Ti8Rh [I4/mmm] was studied in rVV10, where its unit cell volume equals 299.7 Å³ and its number of formula units Z equals 2.

Ta$_{3}$Si$_{5}$ [P4/mmm] was studied in PET-OMAD-S (machine-learned potential), where its cell volume V (Z = 1) equals 118.4 Å³.

Within r2SCAN+U, sodium nickel oxide (NaNiO$_{2}$) [P2$_{1}$/c] is found to have a conventional cell volume of 78.56 Å³ and a number of atoms in the cell of 8.

Within MACE-MPA-0 (machine-learned potential), YLuS$_{3}$ [R32] is found to have a cell volume V (hexagonal axes) of 739.5 Å³ and a number of atoms in the cell of 30.

vanadium oxytrifluoride (VOF$_{3}$) [Pmm2] was studied in r2SCAN+D4, where its volume of the conventional unit cell (Z = 1) equals 99.00 Å³.

TaW$_{2}$Ti$_{4}$Cu$_{2}$ [C2/m] was studied in PBEsol, where its unit cell volume (18 atoms) equals 273.1 Å³.

Li3In [I4/mmm] was studied in PET-MAD-S 1.6 (machine-learned potential), where its unit cell volume (8 atoms) equals 146.1 Å³.

Within EAM (force field), FePd3Ni4 [I4/mmm] is found to have a volume of the unit cell of 203.1 Å³ and a number of formula units Z of 2.

potassium hexachloromolybdate(IV) (K$_{2}$MoCl$_{6}$) [Fm$\bar{3}$m] was studied in LDA, where its unit-cell volume equals 842.7 Å³ and its number of formula units Z equals 4.

Within r2SCAN, Nb$_{2}$Ir$_{3}$Co$_{3}$ [Amm2] is found to have a conventional cell volume of 220.5 Å³, a number of formula units Z of 2 and a volume per atom of 13.78 Å³.

Within SevenNet-l3i5 (machine-learned potential), SnGeC$_{2}$ [Cmmm] is found to have a unit cell volume of 233.2 Å³, a number of formula units Z of 4 and a volume per atom of 14.58 Å³.

Sc$_{3}$CoAg$_{2}$ [Cmmm] was studied in PBEsol, where its cell volume equals 425.2 Å³, its number of formula units Z equals 4 and its volume per atom equals 17.72 Å³.

Within PBE+U, NaCo4F13 [I-4] is found to have a volume of the conventional unit cell of 422.3 Å³ and a number of atoms in the cell of 36.

Within LDA, tantalum arsenide (TaAs) [I4$_{1}$md] is found to have a unit cell volume (Z = 4) of 134.6 Å³.

Fe$_{6}$Ga$_{2}$N [Fm$\bar{3}$m] was studied in r2SCAN, where its unit cell volume (36 atoms) equals 417.2 Å³ and its volume per atom equals 11.59 Å³.

In$_{2}$Al$_{3}$As$_{2}$Sb$_{3}$ [R3m] was studied in HSE06, where its volume of the unit cell (hexagonal axes) equals 867.8 Å³ and its number of formula units Z equals 3.